Mg4PdCu in I422, #97 by r2SCAN => ΔE_f -0.3 eV/atom
Y4CuO7 in C2/m by TM (remark: doubtful: it includes the strain energy of another functional's geometry) => ΔE_f -3.1 eV/atom
Bi2FeTe5 in C2/m by r2SCAN+rVV10 => ΔE_f -0.2 eV/atom
ZrSnSe4 in P2/c, #13, two-dimensional (2D) nanosheet, 1 monolayer by vdW-DF2 => ΔE_f -0.7 eV/atom
Sc2TaAsO8 in Cmmm, #65 by N12 (remark: doubtful: it includes the strain energy of another functional's geometry) => ΔE_f -2.6 eV/atom
LaAcN2 in R-3m, #166 by r2SCAN => ΔE_f -1.4 eV/atom
CsPdPb2 in Cmcm, #63 by r2SCAN => ΔE_f -0.3 eV/atom
TaMo2C2 in R-3m, #166 by r2SCAN => ΔE_f -0.3 eV/atom
MgCrTeO6 in P-31c by r2SCAN => ΔE_f -1.8 eV/atom
Ge6SnSSe6 in R3m, #160 by r2SCAN => ΔE_f -0.2 eV/atom
Ti3WB4 in Pm, #6 by r2SCAN => ΔE_f -0.9 eV/atom
C8H13BaCoNO10 in P-1, #2 by r2SCAN+U+rVV10 => ΔE_f -0.9 eV/atom
TaNb3Co4Si4 in P-43m, #215 by LDA => ΔE_f -0.7 eV/atom
copper germanate (CuGeO3) in Pnma, #62 by r2SCAN+U+rVV10 => ΔE_f -1.4 eV/atom
Cd6HgS7 in R3m, #160 by AM05 (remark: doubtful: it includes the strain energy of another functional's geometry) => ΔE_f -0.5 eV/atom
Ir2S3 in Pbcn by r2SCAN+rVV10 => ΔE_f -0.5 eV/atom; vs experimental value: formation enthalpy -234 kJ/mol, or -0.485 eV/atom
In3Al2As5 in C2/m, #12 by PET-MAD-S 1.6 (machine-learned potential) => ΔE_f -0.2 eV/atom
Ca3BiP in Pmmn, #59 by r2SCAN+rVV10 => ΔE_f -1.2 eV/atom
Bi2SnS5 in P21/m, #11 by r2SCAN+rVV10 => ΔE_f -0.4 eV/atom
LiNi5 in R32, #155 by LDA (remark: doubtful: it includes the strain energy of another functional's geometry) => ΔE_f 0.0 eV/atom
LaPd3RhHg in R3m by PBEsol+SOC (remark: doubtful: it includes the strain energy of another functional's geometry) => ΔE_f -0.5 eV/atom
CaAu2ZnAl in I-4m2, #119 by r2SCAN => ΔE_f -0.6 eV/atom
PbZn16Ge8Si7N32 in P1, #1 by r2SCANh => ΔE_f -0.6 eV/atom
ZnInGaSe4 in I-4 by PET-OMAD-S (machine-learned potential) => ΔE_f -0.6 eV/atom